First-principles data

GGA-PBEsol run on Zr4FeCu3 (P4/mmm) finished: volume of the unit cell (8 atoms) = 131.7 Å³, volume per atom = 16.46 Å³
MS1 run on Cd2PbS2Te (P3m1) finished: volume of the unit cell (6 atoms) = 192.9 Å³
WC run on MnAlSi (I4mm) finished: volume of the unit cell = 72.13 Å³, number of formula units Z = 2, volume per atom = 12.02 Å³
PET-MAD-S 1.6 (machine-learned potential) run on TaNi5 (F-43m) finished: volume of the unit cell (24 atoms) = 277.2 Å³, volume per atom = 11.55 Å³
r2SCAN+rVV10 run on orthorhombic Ba2SiO4 (Pnma) finished: volume of the unit cell (28 atoms) = 440.4 Å³, volume per atom = 15.73 Å³
r2SCAN+rVV10 run on Zn2P2Se3S3 (R-3) finished: volume of the unit cell (hexagonal axes) = 1273 Å³, number of formula units Z = 6
r2SCAN+rVV10 run on LiCrTiS4 (P2/m) finished: volume of the unit cell = 122.9 Å³, number of formula units Z = 1
LDA run on SnZnO2 (Cmc21) finished: volume of the unit cell = 207.2 Å³, number of formula units Z = 4
GGA-PBEsol run on Na2RaSnSe4 (I-42m) finished: volume of the unit cell = 481.3 Å³, number of formula units Z = 2
PET-MAD-S 1.6+D3(BJ) (machine-learned potential) run on Rb2Al2BiAsH2 (Pm) finished: volume of the unit cell = 610.0 Å³, number of formula units Z = 3, volume per atom = 25.42 Å³
PET-OMat-S (machine-learned potential) run on Sc2InGaN4 (Cm) finished: volume of the unit cell = 185.4 Å³, number of atoms in the cell = 16
MACE-MPA-0 (machine-learned potential) run on SrCu2SiSSe3 (P1) finished: volume of the unit cell = 182.6 Å³, number of atoms in the cell = 8, volume per atom = 22.82 Å³